{"formula": "hexagonal intermetallic BaCaSn", "sg": "P-62m, no. 189", "xc": "r²SCAN", "field gradient Vzz (Ba) [×10²¹ V/m²]": 11.9, "field gradient's asymmetry (Ba)": 0.14, "quadrupole coupling size (Ba) [MHz]": 68.1, "highest NQR line (Ba) [MHz]": 34.2, "field gradient Vzz (Ca) [×10²¹ V/m²]": 1.30, "field gradient's asymmetry (Ca)": 0.02}
{"formula": "rhombohedral intermetallic Y3Fe6Co2Ni", "sg": "R-3m, no. 166", "xc": "r²SCAN", "field gradient Vzz (Ni) [×10²¹ V/m²]": -2.23, "field gradient's asymmetry (Ni)": 0.00, "quadrupole coupling size (Ni) [MHz]": 8.73, "highest NQR line (Ni) [MHz]": 4.36}